Simulation summary

crystal  space group  case  functional  remark  electronic DOS in a window of about ±0.4 eV centered on the Fermi energy [states/eV per atom]
WPO4  Cmcm  at 15 GPa  N12  doubtful: a missing or small moment may come from starting with too little spin, or none  0.528